Computed values

When PdRuO4 (Cmmm) is calculated with SevenNet-0 (machine-learned potential), the unit cell volume is 133.0 Å³ and the number of atoms in the cell is 12.